Ag4Sn [R-3m] was studied in r²SCAN+rVV10, from the Fermi surface, where its ⟨ω_p⟩ equals 8.13 eV.

monoclinic Ba2IrAu [P21/m, #11] was studied in r²SCAN, from the Fermi surface, where its ⟨ω_p⟩ equals 2.49 eV.

hexagonal KCa3N12 [P6/mmm, #191] was studied in r²SCAN, from the Fermi surface, where its ⟨ω_p⟩ equals 2.16 eV.

Within r²SCAN+rVV10, from the Fermi surface, cubic IrSi2 [Fm-3m, #225] is found to have a ⟨ω_p⟩ of 6.57 eV.

Within r²SCAN+rVV10, from the Fermi surface, rhombohedral BiAlSe2 [R-3m, #166] is found to have a ⟨ω_p⟩ of 4.59 eV.

trigonal Ni2Se3 [P-31c, #163] was studied in r²SCAN, from the Fermi surface, where its ⟨ω_p⟩ equals 2.54 eV.

Within r²SCAN, from the Fermi surface, tetragonal PdAu3H [P4/nmm, #129] is found to have a ⟨ω_p⟩ of 6.82 eV.

Within r²SCAN, from the Fermi surface, USc2Ni9 [R-3m] is found to have a ⟨ω_p⟩ of 2.34 eV.

cubic Ag4CdSn [F-43m, #216] was studied in r²SCAN, from the Fermi surface, where its ⟨ω_p⟩ equals 5.77 eV.

Within r²SCAN, from the Fermi surface, monoclinic Cs2Ta3Ru2MoTe6 [Pm, #6] is found to have a ⟨ω_p⟩ of 0.90 eV.

Within r²SCAN, from the Fermi surface, orthorhombic MgNiGa4 [Cmcm, #63] is found to have a ⟨ω_p⟩ of 5.95 eV.

Within r²SCAN, from the Fermi surface, Hf2ReB2 [P4/mbm] is found to have a ⟨ω_p⟩ of 3.97 eV.